GaAgGeS4 [#82] by r2SCAN -> ε(0) 9